| Formula | Space group | Method | Volume per atom [A^3/atom] |
|---|---|---|---|
| Na2MnSbCl | P4/nmm | r2SCAN+rVV10 | 24.1 |
| MnO(OH)2 (manganous acid) | Cm | r2SCAN+rVV10 | 8.1 |
| LiBeF3 (lithium trifluoroberyllate) | C2 | r2SCAN meta-GGA | 11.5 |
| PaSb | Fm-3m | DFT (PBEsol) | 28.2 |